orthorhombic Sn₄GeSi₃ (space group #25); r²SCAN; volume of the unit cell (8 atoms) 219.9 Å³
monoclinic C₁₉H₁₉NO (space group #9); r2SCAN+rVV10; volume of the unit cell 1363 Å³; number of formula units Z 4; volume per atom 8.520 Å³
rhombohedral CdHgSSe (space group #160); Stillinger-Weber (force field); cell volume V (hexagonal axes) 633.3 Å³; number of formula units Z 6
orthorhombic MoW₂NbC₄ (space group #25); MACE-MPA-0 (machine-learned potential); volume of the conventional unit cell 84.99 Å³; number of atoms in the cell 8
trigonal AuCu₂ (space group #164); GGA-PBE; unit cell volume 43.09 Å³; number of formula units Z 1; volume per atom 14.36 Å³
orthorhombic PbSi₄C₂Ge₃ (space group #44); HISS; volume of the conventional unit cell (Z = 2) 354.0 Å³
tetragonal MgScZr (space group #107); MACE-MPA-0 (machine-learned potential); unit cell volume (6 atoms) 138.6 Å³
tetragonal Cs₃RbPd₂H₈ (space group #81); r²SCAN; volume of the unit cell 331.2 Å³; number of formula units Z 1
trigonal LaAuZnP₂ (space group #156); HSE; volume of the conventional unit cell (Z = 1) 103.9 Å³
orthorhombic NaSc(SeO₃)₂ (space group #62); HSE; conventional cell volume 582.8 Å³; number of formula units Z 4
cubic Ta₃VC₄ (space group #221); GGA-PBEsol; unit-cell volume (Z = 1) 84.04 Å³; volume per atom 10.50 Å³
rhombohedral InGaBi₂ (space group #160); PET-OMAD-S (machine-learned potential); cell volume (hexagonal axes, 12 atoms) 417.4 Å³; volume per atom 34.78 Å³
BaSr2Au (space group R3m); r²SCAN; cell volume V (hexagonal axes) 582.0 Å³; number of atoms in the cell 12
tetragonal Sr₂Pt₄InAl₃ (space group #115); r²SCAN; cell volume (10 atoms) 205.6 Å³
orthorhombic PdAu₅ (space group #65); r²SCAN; unit cell volume (Z = 2) 204.7 Å³
monoclinic Cu₂HfS₃ (space group #11); r²SCAN; conventional cell volume (12 atoms) 228.5 Å³
cubic ScMn₂ (space group #227); PET-OMat-S (machine-learned potential); cell volume V (24 atoms) 335.7 Å³
orthorhombic Cd₃Mg₂Te₅ (space group #44); GGA-PBEsol; cell volume 676.7 Å³; number of atoms in the cell 20
hexagonal TaNbC₂ (space group #174); GGA-PBE; cell volume V 146.7 Å³; number of formula units Z 3
Sr2LaCu (space group P4mm); r2SCAN+SOC; unit cell volume 149.7 Å³; number of formula units Z 1
TiNbGaAl (space group Pmmm); rMS-RPBEl; unit cell volume 64.61 Å³; number of atoms in the cell 4; volume per atom 16.15 Å³
RuCuPt3Al2 (space group I4mm); GGA-PBEsol; unit cell volume 198.6 Å³; number of atoms in the cell 14
monoclinic Ni₂PdSnO₅ (space group #6); r2SCAN+U+rVV10; unit cell volume 780.5 Å³; number of atoms in the cell 72
NaAlSi (space group P4/nmm); PET-OMat-S (machine-learned potential); volume of the conventional unit cell (Z = 2) 126.0 Å³